DFT results

According to r2SCAN+D4, TaMoSe3Br (P3m1) has a total spin moment of 0.00 μB per formula unit.